DFT results

formula, symmetry, theory, result
CaRhAsF, P4/nmm, r2SCAN+D3(BJ), atomic volume 16.2 Å³ per atom
Cu5F8, "C2/m, #12", r²SCAN, logarithmic volume derivative of the magnetic moment 0.03